Calculated properties

crystal & space group & system & theory & result \\
\hline
Ba1 O3 V1 & C2221 & - & r2SCAN+U & per-atom electron population of the occupied Ba(5p) states 5.9; Ba 5p-band center vs. VBM (occupied states) -11.79 eV; per-atom electron population of the occupied V(3d) states 3.0; V 3d-band center vs. VBM (occupied states) -3.79 eV; per-atom electron population of the occupied O(2p) states 5.0; O 2p-band center vs. VBM (occupied states) -3.67 eV \\
Ga1 Ir1 Mn1 O6 & C2/c & at a temperature of 300 K & r2SCAN+U & lattice thermal conductivity (kL) 10 W/mK; lattice thermal conductivity κ_pure of isotopically pure material 10 W/mK; polycrystalline lattice thermal conductivity (100 nm grain size) 6.0 W/mK; lattice thermal diffusivity (D_lat) 3.5 mm²/s; isochoric heat capacity Cv 2.98 MJ/(m³ K); heat-capacity-weighted relative anharmonic linewidth (% of phonon frequency) 1.4 \\